Simulation summary

compound, symmetry, theory, remark, result
AsCdClHg, Pmma, r2SCAN+rVV10, -, volume of the unit cell 463.0 Å³; number of formula units Z 4
barium plumbate, C2/m, DFT-PBEsol, -, volume of the unit cell 351.3 Å³; number of atoms in the cell 20
Br₂Ge₃I₄, P-3m1, DFT (LDA), -, volume of the unit cell 281.6 Å³; number of formula units Z 1
SrAl2Ge2O8, P-3, hybrid DFT (HSE06), -, volume of the unit cell 190.7 Å³; number of formula units Z 1
H₆Li₂N₂Te, P-3m1, vdW-DF3-opt2, -, volume of the unit cell 158.1 Å³; number of formula units Z 1
AlCMo₂ MAX phase, P6₃/mmc, DFT (r2SCAN), -, volume of the unit cell (Z = 2) 105.7 Å³
KNa₂P, Pmmn, HSE03, -, volume of the unit cell 225.4 Å³; number of formula units Z 2
Cu₃In₂O₆Rh, C2/m, DFT-PBEsol, -, volume of the unit cell (24 atoms) 311.0 Å³
Cu2ZnGeS4, Fmm2, DFT (r2SCAN), -, volume of the unit cell (32 atoms) 592.3 Å³
Se₈Ta₂WZr, P-6m2, rev-vdW-DF2, -, volume of the unit cell 270.1 Å³; number of atoms in the cell 12
Sm3CoAlS7, P63, DFT-PBE, -, volume of the unit cell 505.4 Å³; number of atoms in the cell 24; volume per atom 21.06 Å³
zinc-blende tin monocarbide, -, DFT-PBEsol, -, volume of the unit cell (8 atoms) 127.1 Å³; volume per atom 15.88 Å³
AgInO₄Zn₂, I-42m, AM05, -, volume of the unit cell (16 atoms) 220.4 Å³; volume per atom 13.78 Å³
Sc₃Se₂Si, Immm, DFT-PBEsol, doubtful: it relaxed to a cell whose proportions differ from the given one's by over 8%, volume of the unit cell (Z = 2) 236.7 Å³
beta-germanium(IV) nitride, -, DFT-PBEsol, -, volume of the unit cell (Z = 2) 173.4 Å³; volume per atom 12.39 Å³
titanium monoaluminide, P-6m2, PET-OMat-S (machine-learned potential), -, volume of the unit cell 33.24 Å³; number of atoms in the cell 2; volume per atom 16.62 Å³